Simulation summary

orthorhombic strontium bismuth tantalate (space group Cmc21), element: O, site: O3
functional: BSE on r2SCAN
E_CBM − E_peak for the first O K-edge XANES peak (BSE): -0.4 eV
X-ray linear dichroism (XLD) at the oxygen K edge: 2.53 Mb